* Zr7Cr6 (#166), in the unit cell of Ta7Cr6: DFT-PBEsol density of states within about 0.4 eV of the Fermi energy 1.040 states/eV per atom
* CdGaON (#29), substitutional holmium impurity at the cadmium site: DFT-HSE06 (remark: 4f levels left out) (+/0) CTL above the VBM 1.63 eV, (+/0) CTL below the CBM 0.02 eV
* HfNb5C6 (#12): DFT-r2SCAN density 8.66 g/cm3, energy above the lowest-energy combination of other phases 4 meV/atom, cohesive energy of the solid 7.74 eV atom⁻¹, density of states at the Fermi level 0.33 per eV per atom
* CsCl-type RhBe (100), Be termination above Rh: DFT-r2SCAN WF 4.1 eV
* CsSCN (#62): r2SCAN+rVV10 shifted to the HSE06 gap index of refraction along a at a wavelength of 589 nm 1.94, index of refraction along b at a wavelength of 589 nm 1.64, refractive index n in the crystallographic c direction at λ = 589 nm 1.87
* C12H9BrClN3O3 (Cc): r2SCAN+rVV10 nitrogen 2p occupation number per atom 2.9, VBM-referenced center of mass of the occupied N 2p partial DOS -5.41 eV, bromine 4p occupation number per atom 4.9, VBM-referenced center of mass of the occupied Br 4p partial DOS -2.86 eV, chlorine 3p occupation number per atom 5.0, VBM-referenced center of mass of the occupied Cl 3p partial DOS -2.64 eV
* Zn4TeSe3 (R3m): HSE06+SOC S_undoped(900 K) -350 μV/K
* C8H8Cu3Na2O16 (#2): r2SCAN+U+rVV10 oxygen 2p occupation number per atom 4.8, VBM-referenced center of mass of the occupied O 2p partial DOS -3.89 eV
* Rb6H4Se (Cmcm): r2SCAN+rVV10 shifted to the HSE06 gap index of refraction along a at a wavelength of 589 nm 1.78, index of refraction along b at a wavelength of 589 nm 1.82, refractive index n in the crystallographic c direction at λ = 589 nm 1.80
* Au4InBi2Sb (I4/mmm): r2SCAN+rVV10 ratio of absorption cross-section to particle volume for a small sphere suspended in water at wavelengths of 400 to 700 nm 7.2 μm²/μm³, ratio of absorption cross-section to particle volume for a small sphere suspended in water at wavelengths of 700 to 1350 nm 1.6 μm²/μm³
* Li2AcAlSe3S (#8): DFT-PBEsol lowest q = 0 optical phonon frequency ν_opt (minus sign if imaginary) 74.89 cm⁻¹, mean clamped-ion dielectric constant 6.337, zero-frequency electronic refractive index (directional average) 2.517
* Cu2CdSiSeS3 (Pmn21), random alloy: DFT-r2SCAN ΔHf -0.6 eV atom⁻¹
* V2Mo (#69): DFT-PBEsol electron-phonon resistivity at 300 K 10 μΩ·cm
* cubic perovskite KCdF3: DFT-r2SCAN ratio of bulk modulus to shear modulus 2.74, speed of longitudinal sound waves 4.88 km/s, sound velocity vT (shear mode) 2.42 km/s, average speed of sound 2.71 km/s, Debye characteristic temperature 315 K, minimum lattice thermal conductivity 0.82 W/(m·K)
* 51R-SiC: GW (G₀W₀@r2SCAN) calculated energy gap 3.3 eV; vs experiment: SiC (phase not stated): band gap 2.86 eV (indirect)
* Nb5Ge (#65): DFT-r2SCAN elastic constant C44 70.3 GPa, elastic constant C55 88.4 GPa, elastic constant C66 20.9 GPa
* α-quartz GeO2, nitrogen-aluminum pair (N_O–Al_Ge): DFT-r2SCAN (+/0) CTL above the VBM 1.20 eV, (0/−) CTL above the VBM 2.06 eV, (−/2−) CTL above the VBM 3.48 eV
* Ta4W5Mo4 (#12): DFT-r2SCAN hyperbolic window width 0.00 eV, interband ε2 averaged over 800–2500 nm 39
* NiPtGa4 (#123): DFT-r2SCAN product of resistivity and electron mean free path along the least favourable axis 10.1 ×10⁻¹⁶ Ω m²
* Ca3SiN3F (#15), p-type transport: r2SCAN+SOC Seebeck coefficient at 900 K and a carrier concentration of 1e+18 cm⁻³ 816 μV/K, Seebeck coefficient at 900 K and a carrier concentration of 1e+19 cm⁻³ 618 μV/K, Seebeck coefficient at 900 K and a carrier concentration of 1e+20 cm⁻³ 420 μV/K, Seebeck coefficient at 900 K and a carrier concentration of 1e+21 cm⁻³ 224 μV/K
* trigonal BaMg2Bi2(0001)/orthorhombic RuP2(101) interface: r2SCAN+rVV10 W_sep 1.40 J m⁻², shortest nearest-neighbor distance across the interface 2.52 angstrom, interface dipole (ID) -1.47 eV
* Tl2AgGdI6 (#147): r2SCAN+rVV10 shifted to the HSE06 gap absorption threshold for vertical transitions at α = 1 μm⁻¹ 3.59 eV, calculated absorption edge offset above Eg 0.43 eV, absorption threshold for vertical transitions at α = 10 μm⁻¹ 4.05 eV, direct absorption coefficient at 589 nm 0.00 per μm, maximum theoretical PV efficiency for a 0.5-micrometer-thick absorber (direct absorption only) 1.0 %
* WMoCr (100) (#129), film thickness 9.1 Å: HSE12s+SOC WF 3.9 eV
* Ca2FeAlO5 (#46), wavelength: 589: HSE06 with independent particles, at long wavelengths HSE06 independent-particle refractive index in the long-wavelength limit 1.86, long-wavelength birefringence in the independent-particle approximation with HSE06 bands 0.087; vs experiment: refractive index 2.01 (brownmillerite)
* CsK3In2Cl6 (#12): r2SCAN+SOC hole-band spin splitting 0.00 meV, linear spin-splitting coefficient for holes 0.00 eV Å, conduction-band spin splitting 0.00 meV, spin-splitting parameter α of the conduction band 0.00 eV Å
* YInWO6 (P42nm): DFT-r2SCAN (remark: signs depend on the cell's orientation) second-harmonic generation coefficient d31 -3.34 pm/V, second-harmonic generation coefficient d33 -1.55 pm/V
* Cu2PdSe3 (#12): DFT-r2SCAN L* value 75, CIELAB a* 5, b* 9, CIELAB chroma C* 10
* Sr5Ta4O15 (01-13) (#164): DFT-r2SCAN surface energy 1.0 J m⁻²
* cubic PtSn2(111)/cubic CeO2(111) interface: r2SCAN+rVV10 (remark: this method failed a lab check: work of separation) W_sep 0.739 J m⁻²
* LiSi3As3 (#12), temperature: 300: Boltzmann equation in r2SCAN+rVV10 average lattice thermal conductivity at room temperature from the Boltzmann transport equation with r2SCAN 9.14 W/(m·K), vdW-corrected r2SCAN phonon thermal conductivity κph in the direction of poorest heat conduction at room temperature 2.09 W/(m·K), r2SCAN+rVV10 anisotropy ratio (max/min) of the lattice thermal conductivity at room temperature 9.3, mode-averaged phonon linewidth normalized by frequency at room temperature in r2SCAN with van der Waals corrections 1.6 %, coherence fraction κC/(κP + κC) at room temperature from r2SCAN BTE calculations 1.16 %
* CaZn4Sn3 (#123): DFT-r2SCAN Zn quadrupolar coupling constant CQ (absolute value) 5.36 MHz, highest Zn NQR frequency 1.54 MHz
* Li2YScAg2In2 (#115): DFT-r2SCAN highest Sc NQR frequency 0.259 MHz, zz component of the Ag electric-field-gradient tensor in its principal axis system -1.03 ×10²¹ V/m², asymmetry parameter of the electric field gradient at Ag 0.81